RbNiRhBr6 (P312) by r²SCAN+U+rVV10 → volume of the unit cell (9 atoms) 280.0 Å³, volume per atom 31.11 Å³
Ti4NbCN4 (R3m, No. 160) by DFT-r2SCAN → unit cell volume (hexagonal axes, 30 atoms) 295.8 Å³, volume per atom 9.860 Å³
RbKCaSnO4 (P2/m) by r²SCAN+D3(BJ) → unit cell volume (8 atoms) 121.0 Å³, volume per atom 15.13 Å³
AuZn3 (Pm-3m, No. 221) by DFT-r2SCAN → unit cell volume 59.27 Å³, number of atoms in the cell 4
Cd2P2O7 (cadmium diphosphate) (C2/m, No. 12) by DFT-r2SCAN → unit cell volume (Z = 2) 274.6 Å³, volume per atom 12.48 Å³
InGeTe (R-3m, No. 166) by r²SCAN+rVV10 → unit cell volume (hexagonal axes) 559.8 Å³, number of formula units Z 6
GeMoO5 (P21/c) by r²SCAN+rVV10 → unit cell volume (28 atoms) 298.8 Å³
HfRhPdCu (F-43m, No. 216) by DFT-r2SCAN → conventional cell volume (Z = 4) 241.8 Å³